DFT results

Ga3Na2KTe6 (C2/m, monoclinic) by LDA (remark: doubtful: it includes the strain energy of another functional's geometry) -> ΔH_mix relative to NaGaTe2 (R-3m) and KGaTe2 (R-3m) 6.235 meV atom⁻¹